Simulation summary

| compound | space group | case | experiment | functional | result |
|---|---|---|---|---|---|
| Pt<sub>2</sub>Pd<sub>4</sub>La<sub>2</sub>P | I4/mmm | - | - | r2SCAN meta-GGA | E_above_hull 50 meV per atom; cohesive energy of the solid 5.27 eV/atom; N(E<sub>F</sub>) 0.27 per eV per atom; bare Sommerfeld coefficient 5.76 mJ/(mol K²); theoretical density 11.04 g/cm3; SOC-corrected formation energy -0.914 eV/atom |
| RuCoScSi<sub>2</sub> | I-4m2 | - | - | r2SCAN meta-GGA | E_above_hull 26 meV per atom; cohesive energy of the solid 5.65 eV/atom; N(E<sub>F</sub>) 0.37 per eV per atom; bare Sommerfeld coefficient 4.40 mJ/(mol K²); theoretical density 5.94 g/cm3 |
| Sr<sub>3</sub>B<sub>2</sub>O<sub>6</sub> | R-3c | - | - | r2SCAN, harmonic | vibrational entropy S<sub>vib</sub> at 298 K (r2SCAN) 222 J/(mol K); frequency of the top phonon branch at Γ at the r2SCAN level, ignoring LO-TO splitting 1238 1/cm; r2SCAN most negative phonon frequency (0 if no imaginary modes) 0 1/cm; lowest zone-center optical phonon frequency from r2SCAN (imaginary modes shown as negative) 48 1/cm; avg. phonon freq. (DFT, r2SCAN) 447 1/cm; zero-point energy E<sub>ZP</sub> from r2SCAN phonons 83.2 meV per atom |
| Ga<sub>2</sub>Ca<sub>3</sub>Si<sub>3</sub>O<sub>12</sub> garnet | - | - | - | r2SCAN meta-GGA | constant-volume heat capacity at 50 K 24 J/(mol K); constant-volume heat capacity at 100 K 106 J/(mol K); constant-volume heat capacity at 200 K 256 J/(mol K); constant-volume heat capacity at 298 K 342 J/(mol K); constant-volume heat capacity at 600 K 444 J/(mol K); constant-volume heat capacity at 1000 K 478 J/(mol K) |
| CrNi6Rh | Fmmm | - | - | r2SCAN meta-GGA | E_above_hull 65 meV per atom; cohesive energy of the solid 4.58 eV/atom; N(E<sub>F</sub>) 1.15 per eV per atom; bare Sommerfeld coefficient 21.76 mJ/(mol K²); theoretical density 9.30 g/cm3 |
| Zr4AsN3 | P63/mmc | - | - | r2SCAN meta-GGA | E_above_hull 96 meV per atom; cohesive energy of the solid 6.70 eV/atom; N(E<sub>F</sub>) 0.19 per eV per atom; bare Sommerfeld coefficient 3.52 mJ/(mol K²); theoretical density 7.22 g/cm3 |
| Co<sub>2</sub>YP<sub>2</sub> | I4/mmm | (100) in-plane biaxial strain of -2.4%, no out-of-plane cell relaxation | - | PBEsol+DMFT | electronic specific heat coefficient 23.975 mJ/(mol K²) |
| SrGa2 | P6/mmm | - | - | r2SCAN meta-GGA | E_above_hull 0.0 meV per atom; cohesive energy of the solid 3.09 eV/atom; N(E<sub>F</sub>) 0.38 per eV per atom; bare Sommerfeld coefficient 2.73 mJ/(mol K²); theoretical density 4.90 g/cm3 |
| RaN2 | C2/c | - | - | r2SCAN meta-GGA | phonon contribution to the entropy (T = 50 K) 12.9 J/(mol K); phonon contribution to the entropy (T = 100 K) 32.4 J/(mol K); phonon contribution to the entropy (T = 200 K) 64.8 J/(mol K); phonon contribution to the entropy (T = 298 K) 88.2 J/(mol K); phonon contribution to the entropy (T = 600 K) 133.5 J/(mol K); phonon contribution to the entropy (T = 1000 K) 169.5 J/(mol K) |
| WRu3 | Pmm2 | - | - | r2SCAN meta-GGA | E_above_hull 40 meV per atom; cohesive energy of the solid 6.73 eV/atom; N(E<sub>F</sub>) 0.84 per eV per atom; bare Sommerfeld coefficient 7.96 mJ/(mol K²); theoretical density 14.36 g/cm3; SOC-corrected formation energy -0.007 eV/atom |
| C<sub>20</sub>H<sub>20</sub>F<sub>6</sub>PS<sub>12</sub> | P1 | - | - | r2SCAN+rVV10 | E_above_hull 146 meV per atom; cohesive energy of the solid 4.48 eV/atom; N(E<sub>F</sub>) 0.10 per eV per atom; bare Sommerfeld coefficient 14.2 mJ/(mol K²); theoretical density 1.86 g/cm3 |
| BeCd<sub>3</sub>Te<sub>4</sub> | I-42m | - | - | r2SCAN+rVV10 | phonon contribution to the entropy (T = 50 K) 67.2 J/(mol K); phonon contribution to the entropy (T = 100 K) 150.4 J/(mol K); phonon contribution to the entropy (T = 200 K) 263.2 J/(mol K); phonon contribution to the entropy (T = 298 K) 336.8 J/(mol K); phonon contribution to the entropy (T = 600 K) 472.0 J/(mol K); phonon contribution to the entropy (T = 1000 K) 572.8 J/(mol K) |
| KSbO3-type Ru<sub>3</sub>Bi<sub>3</sub>O<sub>11</sub> | - | - | density 8.8 g/cm³ (Bi3GaSb2O11 type, directly measured, not X-ray density) | r2SCAN meta-GGA | cohesive energy of the solid 4.59 eV/atom; N(E<sub>F</sub>) 0.21 per eV per atom; bare Sommerfeld coefficient 8.5 mJ/(mol K²); theoretical density 9.10 g/cm3; SOC-corrected formation energy -1.153 eV/atom |
| MoVB | Pnma | - | - | r2SCAN meta-GGA | E_above_hull 51 meV per atom; cohesive energy of the solid 6.06 eV/atom; N(E<sub>F</sub>) 0.33 per eV per atom; bare Sommerfeld coefficient 2.34 mJ/(mol K²); theoretical density 7.79 g/cm3 |
| Al<sub>3</sub>InV<sub>12</sub> | Pmmm | - | - | r2SCAN meta-GGA | E_above_hull 92 meV per atom; cohesive energy of the solid 4.45 eV/atom; N(E<sub>F</sub>) 0.86 per eV per atom; bare Sommerfeld coefficient 32.3 mJ/(mol K²); theoretical density 5.72 g/cm3 |
| SrSb<sub>2</sub> | P2<sub>1</sub>/m | - | - | r2SCAN+rVV10 | E_above_hull 0.0 meV per atom; cohesive energy of the solid 3.33 eV/atom; N(E<sub>F</sub>) 0.03 per eV per atom; bare Sommerfeld coefficient 0.21 mJ/(mol K²); theoretical density 5.76 g/cm3; SOC-corrected formation energy -0.820 eV/atom |